r2SCAN+rVV10 predicts that OsOF$_3$ (space group P4$_2$/mnm) has a total moment μ$_{tot}$ of 0.00 μB per formula unit.

DFT (r2SCAN) gives Ru$_2$Cd$_2$O$_7$ (space group Fd$\bar{3}$m) a total spin moment of 0.00 μB per formula unit.

r2SCAN+U predicts that Ti$_2$FeMnO$_6$ (space group P1) has a net magnetic moment of 0.00 μB per formula unit.

hybrid DFT (HSE06) gives Sr$_2$GeO$_4$ (space group I4/mmm) a net magnetic moment of 0.00 μB/formula unit.

DFT (PBE) gives B2 FeCo a magnetic moment of 4.53 μB per formula unit.

DFT (r2SCAN) gives TiPdBaS$_3$ (space group Cmcm) (remark: the magnetic order is undecided) a total magnetic moment of 0.10 μB/formula unit.

SCAN gives FeSc$_2$CaS$_6$ (space group R$\bar{3}$) (remark: another spin order may be lower) a net magnetic moment of 2.00 μB/formula unit.

DFT (r2SCAN) predicts that NiMgSc (space group Cmcm) has a total spin moment of 0.00 μB/formula unit.

hybrid DFT (HSE06) gives W$_2$Sc$_2$MgBa$_5$O$_{15}$ (space group R$\bar{3}$m) a net magnetic moment of 0.00 μB/formula unit.

DFT (r2SCAN) gives PtSrBa (space group R3m) a net magnetic moment of 0.00 μB/formula unit.

r2SCAN+rVV10 gives cubic perovskite MgAgF$_3$ a magnetic moment of 0.00 μB per formula unit.

r2SCAN+U predicts that W$_{18}$TiO$_{38}$ (space group P3) has a net magnetic moment of 0.00 μB/formula unit.

revPBE predicts that Co$_3$W (space group Pm$\bar{3}$m) has a magnetic moment per formula unit of 0.00 μB.

DFT (PBEsol) gives CuScCsF$_6$ (space group P312) (remark: another spin order may be lower) a total magnetic moment of 1.00 μB/formula unit.

r2SCAN+rVV10 gives AlGa$_7$Sb$_4$As$_4$ (space group Pm) a total spin moment of 0.00 μB/formula unit.

DFT (r2SCAN) gives Ga$_2$SrBa$_4$Li$_2$P$_4$H$_2$S$_2$ (space group P2$_1$/c) a total magnetic moment per formula unit of 0.00 μB.

AM05 predicts that SbTiO$_3$ (space group R3m) (remark: another spin order may be lower) has a magnetic moment per formula unit of 0.99 μB.

PBE+U predicts that MoFe$_2$Sr$_5$O$_{10}$ (space group I4/mmm) (remark: another spin order may be lower) has a net magnetic moment of 12.01 μB/formula unit.

DFT (r2SCAN) gives Be$_2$RuSi (space group Fm$\bar{3}$m) a total spin moment of 0.00 μB/formula unit.

DFT (r2SCAN) predicts that MnCaF$_4$ (space group I4$_1$/amd) has a total magnetic moment of 0.00 μB/formula unit.

DFT (PBE) gives PtNiF$_6$ (space group Fdd2) a total spin moment of 2.0 μB/formula unit.

DFT (r2SCAN) gives NaSrRu4Ge4 (space group F222) a total spin moment of 0.00 μB per formula unit.

BEEF-vdW gives NiPtCo$_6$ (space group C2/m) a net moment per formula unit of 11.10 μB.

r2SCAN+rVV10 gives Al$_2$Zr$_4$S (space group Amm2) a total spin moment of 0.00 μB/formula unit.